DFT results

FrRb2Ag3Sb2 (R-3m) by PET-MAD-S 1.6 (machine-learned potential) -> bulk modulus 19 GPa
Sr2ZnBiN (strontium zinc bismuth nitride) (P4/mmm) by r2SCAN -> field gradient Vzz (Sr) -8.12 ×10²¹ V/m², field gradient's asymmetry (Sr) 0.59, quadrupole coupling size (Sr) 59.9 MHz, highest NQR line (Sr) 9.69 MHz, field gradient Vzz (Zn) -14.4 ×10²¹ V/m², field gradient's asymmetry (Zn) 0.00
TaNb intermetallic (Cmmm) by r2SCAN -> volume 18.1 Å³/atom
Cu3NiO5 (copper nickel oxide) (P-1) by r²SCAN+U -> formation energy -0.77 eV/atom
Pb2CdCl6 (lead cadmium chloride) (Pnnm) by r²SCAN+rVV10 -> energy above hull 62 meV/atom, cohesive energy 3.10 eV/atom, density 4.54 g/cm³, formation energy with spin-orbit coupling -1.319 eV/atom
Sc4Ni6SiGe (P-3m1) by r2SCAN -> volume 13.9 Å³/atom
Sc3Rh intermetallic (Immm) by r2SCAN -> wavelength (dip in reflectance) 400 nm, reflectance (dip in reflectance) 39 %
SrLaNiRuO6 (Pc), at 300 K by r²SCAN+U -> lattice thermal conductivity (a) 4.1 W/(m K), lattice thermal conductivity (b) 3.6 W/(m K), lattice thermal conductivity (c) 4.1 W/(m K)
RuAuZn (P4/nmm) by r2SCAN -> elastic constant (C11) 321 GPa, elastic constant (C12) 93.4 GPa, elastic constant (C13) 140 GPa, elastic constant (C33) 185 GPa, elastic constant (C44) 36.0 GPa, elastic constant (C66) 62.2 GPa
YRhO3 (yttrium rhodium oxide) (Pnma), (201) face by r²SCAN+rVV10 -> surface energy 2.14 J/m2
TaNbGa2 intermetallic (Pmc2_1) by r2SCAN -> permittivity at 633 nm (ε1) 4.1, permittivity at 633 nm (ε2) 21
Ca2LaBiN (calcium lanthanum bismuth nitride) (P4/mmm) by r²SCAN+rVV10 -> plasma frequency 3.35 eV, rms Fermi velocity 4.77 ×10⁵ m/s, resistivity times mean free path 22.1 ×10⁻¹⁶ Ω m², lowest plasma frequency 3.16 eV, highest plasma frequency 3.45 eV, resistivity times mean free path along best axis 21.2 ×10⁻¹⁶ Ω m²
Ti8Al7Ge (titanium aluminum germanide) (Imma), far configuration by LDA (remark: doubtful: it includes the strain energy of another functional's geometry) -> interaction energy of the pair (negative for attraction) 0.043 eV
Ag3PO4 (I-42m) by r²SCAN + spin-orbit coupling (remark: The undoped crystal's own electrons and holes change the coefficient by 10 μV/K or more up to 10¹⁹ per cm³ at 600 K and up to 10²⁰ at 900 K, and the second set's often at heavier doping and lower temperature too. Those values, of which some even have their sign reversed, hang on the gap, and on giving electrons and holes the same relaxation time. r2SCAN usually makes a gap too narrow. HSE06 gives these bands a gap of 1.64 eV) -> undoped Seebeck coefficient with scattering by density of states (300 K) -707 μV/K, undoped Seebeck coefficient with scattering by density of states (600 K) -362 μV/K, undoped Seebeck coefficient with scattering by density of states (900 K) -250 μV/K
Fe2GeO5 (P-1) by r²SCAN+U -> energy above hull 28 meV/atom, density 4.95 g/cm³
Zr2InSiN5 (P2_1/m) by r2SCAN -> density 5.84 g/cm³, cohesive energy 5.92 eV/atom